First-principles data

compound & space group & case & functional & result \\
\hline
Ti2CSn MAX phase & - & - & DFT-PBEsol & phonon-limited resistivity at 300 K 13 μΩ cm \\
trigonal Ta2BCl2 & #164 & - & r2SCAN+rVV10 & net magnetic moment 0.0 μB/atom \\
monoclinic ordered Sr0.5Ca0.5I0.5Br1.5 & #7 & - & r2SCAN+rVV10 & density 4.08 g/cm³; energy above competing phases 28 meV/atom; cohesive energy 3.90 eV/atom \\
HgCdSe2 & P3m1 & at 4 GPa & hybrid DFT (HSE06) & calculated smallest direct gap 0.339 eV \\
BiMgO2Cl & Cmcm & - & DFT (r2SCAN) & net magnetic moment 0.0 μB/atom \\
orthorhombic Sb2Se3 & #62 & nanosheet, layer count 2 & PBE+D3 & cleavage energy 0.4 J/m2 \\
monoclinic MoSSe & #6 & nanosheet, layer count 1 & PET-MAD-S 1.6+D3(BJ) (machine-learned potential) & cleavage energy 0.5 J/m2 \\
monoclinic ordered Hf0.8Ti0.2Se2 & #12 & nanosheet, layer count 1 & PET-MAD-S 1.6+D3(BJ) (machine-learned potential) & cleavage energy 0.4 J/m2 \\